Computed values

Bi1 In1 S3 (P21/m, monoclinic), mobile electrons / HSE06 + SOC / Seebeck coefficient at 600 K (doping 1e+18 per cm³): -500 μV/K / Seebeck coefficient at 600 K (doping 1e+19 per cm³): -305 μV/K / Seebeck coefficient at 600 K (doping 1e+20 per cm³): -140 μV/K / Seebeck coefficient at 600 K (doping 1e+21 per cm³): -34 μV/K
KBe2(BO3)F2 (R-3c), holes / HSE06 + SOC / Seebeck coefficient at 600 K (doping 1e+18 per cm³): 781 μV/K / Seebeck coefficient at 600 K (doping 1e+19 per cm³): 583 μV/K / Seebeck coefficient at 600 K (doping 1e+20 per cm³): 384 μV/K / Seebeck coefficient at 600 K (doping 1e+21 per cm³): 188 μV/K
beta-WP2, mobile electrons / HSE06 + SOC / Seebeck coefficient at 600 K (doping 1e+18 per cm³): 3 μV/K / Seebeck coefficient at 600 K (doping 1e+19 per cm³): 2 μV/K / Seebeck coefficient at 600 K (doping 1e+20 per cm³): 2 μV/K / Seebeck coefficient at 600 K (doping 1e+21 per cm³): -7 μV/K
TlF3 (Pnma), electrons / HSE06 + SOC / Seebeck coefficient at 600 K (doping 1e+18 per cm³): -442 μV/K / Seebeck coefficient at 600 K (doping 1e+19 per cm³): -249 μV/K / Seebeck coefficient at 600 K (doping 1e+20 per cm³): -90 μV/K